Calculated properties

CuSi2O5 (P-1, #2); r²SCAN+U+rVV10; volume of the conventional unit cell (Z = 2) 225.4 Å³; volume per atom 14.09 Å³